Computed values

orthorhombic InLa2Pd2 (space group Immm, no. 71); r²SCAN; electron occupation of the 5s subshell per indium atom 1.2; centroid of the occupied In 5s PDOS (E_F = 0) -5.68 eV; electron occupation of the 5p subshell per indium atom 2.2; centroid of the occupied In 5p PDOS (E_F = 0) -1.79 eV